Calculated properties

Within r2SCAN meta-GGA, Hf2Fe5GeB2 (P4/mbm) is found to have a Hf 5d electron count per atom (filled states) of 3.1, a DOS-weighted average of E − E_F over occupied Hf 5d states of -2.78 eV, a Fe 3d electron count per atom (filled states) of 6.9, a DOS-weighted average of E − E_F over occupied Fe 3d states of -2.11 eV, a Ge 4s electron count per atom (filled states) of 1.4 and a DOS-weighted average of E − E_F over occupied Ge 4s states of -9.57 eV.
GaCo₅Sc₆ (Immm, orthorhombic) was studied in r2SCAN meta-GGA, where its Sc 3d electron count per atom (filled states) equals 2.0, its DOS-weighted average of E − E_F over occupied Sc 3d states equals -1.78 eV, its Co 3d electron count per atom (filled states) equals 7.8, its DOS-weighted average of E − E_F over occupied Co 3d states equals -1.91 eV, its Ga 4s electron count per atom (filled states) equals 1.3 and its DOS-weighted average of E − E_F over occupied Ga 4s states equals -6.64 eV.
Ga₃Ti₁₀Sb₃ (P6̄2m, hexagonal) was studied in r2SCAN meta-GGA, where its Ti 3d electron count per atom (filled states) equals 3.0, its DOS-weighted average of E − E_F over occupied Ti 3d states equals -1.47 eV, its Ga 4s electron count per atom (filled states) equals 1.2, its DOS-weighted average of E − E_F over occupied Ga 4s states equals -6.64 eV, its Ga 4p electron count per atom (filled states) equals 2.7 and its DOS-weighted average of E − E_F over occupied Ga 4p states equals -2.39 eV.
Pa2ICl8 (C2/m) was studied in r²SCAN+rVV10, where its Pa 6d electron count per atom (filled states) equals 2.4, its Pa 5f electron count per atom (filled states) equals 1.7, its occupied Pa 5f band centre relative to the VBM equals -2.53 eV, its I 5p electron count per atom (filled states) equals 5.1, its occupied I 5p band centre relative to the VBM equals -2.72 eV and its Cl 3p electron count per atom (filled states) equals 5.2.